[r2SCAN+rVV10] K2MgZrSe4 [P2/m, #10]: nearest-neighbour Zr–Se distance = 2.69 Å, nearest-neighbour Mg–Se distance = 2.74 Å, nearest-neighbour K–Se distance = 3.19 Å
[r2SCAN+rVV10] Tl3ErTm2Te6 [C2/m, #12]: nearest-neighbour Tm–Te distance = 3.04 Å, nearest-neighbour Er–Te distance = 3.05 Å, nearest-neighbour Tl–Te distance = 3.42 Å
[DFT (r2SCAN)] BaMoO4 [C2/m, #12]: nearest-neighbour Mo–O distance = 1.76 Å, nearest-neighbour Ba–O distance = 2.64 Å
[DFT (r2SCAN)] chalcopyrite ZnGeN2: nearest-neighbour Ge–N distance = 1.86 Å, nearest-neighbour Zn–N distance = 2.03 Å
[DFT (r2SCAN)] BaNiSi [Cmce, #64]: nearest-neighbour Ni–Si distance = 2.21 Å, nearest-neighbour Ba–Si distance = 3.40 Å
[r2SCAN+rVV10] CsNa2Au3Sb2 [R-3m, #166]: nearest-neighbour Au–Sb distance = 2.69 Å, first-neighbor distance r(Na–Na) = 3.29 Å, nearest-neighbour Cs–Sb distance = 3.77 Å
[r2SCAN+rVV10] CsSbCl4F2 [P42/m]: nearest-neighbour Sb–F distance = 1.94 Å, nearest-neighbour Sb–Cl distance = 2.36 Å, nearest-neighbour Cs–F distance = 3.19 Å
[r2SCAN+rVV10] Fr2DyAgCl6 [Fm-3m]: nearest-neighbour Dy–Cl distance = 2.62 Å, nearest-neighbour Ag–Cl distance = 2.71 Å, nearest-neighbour Fr–Cl distance = 3.77 Å